DFT results

wurtzite zinc oxide, +2% [11-20] uniaxial strain
functional: Tersoff (force field)
energy relative to the unstrained cell: 0.890 meV/atom
uniaxial stress, positive in tension: 0.768 GPa

LaBrI2 (space group Cmcm), -3% biaxial strain in the (010) plane
functional: r²SCAN+D3(BJ)
energy relative to the unstrained cell: 15.31 meV/atom
mean in-plane stress, positive in tension: -2.296 GPa

2H-CuAlO2 (space group P63/mmc), +1.6% biaxial strain in the (10-10) plane, other dimensions held
functional: rigid-ion Morse (force field)
energy relative to the unstrained cell: 8.611 meV/atom
mean in-plane stress, positive in tension: 8.302 GPa

stannite-type Cu2ZnSiTe4, +0.8% isotropic strain within the (001) plane
functional: r2SCAN meta-GGA
energy relative to the unstrained cell: 0.870 meV/atom
mean in-plane stress, positive in tension: 0.590 GPa

LaYbH2O4 (space group Pm), -1.6% biaxial strain in the (100) plane
functional: r²SCAN+rVV10
remark: 4f levels left out
energy relative to the unstrained cell: 3.819 meV/atom
mean in-plane stress, positive in tension: -3.126 GPa

low-pressure magnesium boron nitride, +1.5% isotropic strain within the (0001) plane
functional: rev-vdW-DF2
energy relative to the unstrained cell: 3.689 meV/atom
mean in-plane stress, positive in tension: 2.955 GPa

VPt (space group P4/mmm), +1.5% isotropic strain within the (100) plane
functional: PET-OMat-S (machine-learned potential)
energy relative to the unstrained cell: 10.41 meV/atom
mean in-plane stress, positive in tension: 7.454 GPa

Pb4Bi4Se5Te5 (space group Pm), +1.6% isotropic strain within the (001) plane
functional: GFN1-xTB (tight binding)
energy relative to the unstrained cell: 2.889 meV/atom
mean in-plane stress, positive in tension: 1.021 GPa

Fe7Pt (space group Cmmm), -2% biaxial strain in the (010) plane
functional: PET-OMat-S (machine-learned potential)
energy relative to the unstrained cell: 10.60 meV/atom
mean in-plane stress, positive in tension: -7.152 GPa

Co2PtNi (space group Amm2), -3% isotropic strain within the (100) plane
functional: DFT (PBEsol)
remark: doubtful
energy relative to the unstrained cell: 34.72 meV/atom
mean in-plane stress, positive in tension: -16.32 GPa

AlGaTe2 (space group Cm), +1.5% isotropic strain within the (001) plane
functional: SevenNet-l3i5+D3(BJ) (machine-learned potential)
energy relative to the unstrained cell: 3.437 meV/atom
mean in-plane stress, positive in tension: 1.189 GPa

ZrAl2 (space group P6/mmm), -4.5% uniaxial strain along [1-100]
functional: HSEsol
remark: doubtful
energy relative to the unstrained cell: 19.90 meV/atom

wurtzite cadmium sulfide, -1.5% [1-100] uniaxial strain
functional: PET-OMat-S (machine-learned potential)
energy relative to the unstrained cell: 0.874 meV/atom
uniaxial stress, positive in tension: -0.708 GPa

Al6N2P3As (space group P3m1), +2% isotropic strain within the (0001) plane
functional: SCAN+rVV10
energy relative to the unstrained cell: 8.739 meV/atom
mean in-plane stress, positive in tension: 3.834 GPa

Ga4SnSb2Te (space group Fmm2), +2.4% (001) biaxial strain, out-of-plane dimension fixed
functional: HSE06 hybrid DFT
energy relative to the unstrained cell: 12.85 meV/atom
mean in-plane stress, positive in tension: 2.263 GPa

In3AlP3As (space group Amm2), +2.4% (010) biaxial strain, out-of-plane dimension fixed
functional: DFT (PBEsol)
energy relative to the unstrained cell: 13.66 meV/atom
mean in-plane stress, positive in tension: 3.509 GPa

orthorhombic tridymite (SiO2) (space group C2221), -3% uniaxial strain along [001]
functional: MACE-MPA-0 (machine-learned potential)
energy relative to the unstrained cell: 2.880 meV/atom
uniaxial stress, positive in tension: -1.961 GPa

cubic calcium metasilicate perovskite, -1.5% [001] uniaxial strain
functional: PET-OMat-S (machine-learned potential)
energy relative to the unstrained cell: 1.730 meV/atom
uniaxial stress, positive in tension: -3.949 GPa

InGaO3 (space group R3c), +1.5% (0001) biaxial strain, out-of-plane dimension fixed
functional: PET-MAD-S 1.6 (machine-learned potential)
energy relative to the unstrained cell: 7.388 meV/atom
mean in-plane stress, positive in tension: 6.988 GPa

Ti2FeIr2PdAl2 (space group P-4m2), -2% biaxial strain in the (001) plane
functional: HSE12s
remark: doubtful
energy relative to the unstrained cell: 6.753 meV/atom
mean in-plane stress, positive in tension: -3.650 GPa

Sr2AlNbO6 (space group I4/m), +2.4% uniaxial strain along [110], other dimensions held
functional: r2SCAN meta-GGA
remark: doubtful
energy relative to the unstrained cell: 6.185 meV/atom
uniaxial stress, positive in tension: 6.676 GPa

CaMgCo4 (space group F-43m), +1.5% [001] uniaxial strain
functional: PET-OMat-S (machine-learned potential)
energy relative to the unstrained cell: 0.657 meV/atom
uniaxial stress, positive in tension: 0.960 GPa

stannite copper zinc germanium selenide, -2% isotropic strain within the (001) plane
functional: r2SCAN meta-GGA
energy relative to the unstrained cell: 4.642 meV/atom
mean in-plane stress, positive in tension: -1.740 GPa

PbTi3O7 (space group P21/m), +3% [010] uniaxial strain
functional: GFN1-xTB (tight binding)
energy relative to the unstrained cell: 4.966 meV/atom
uniaxial stress, positive in tension: 4.790 GPa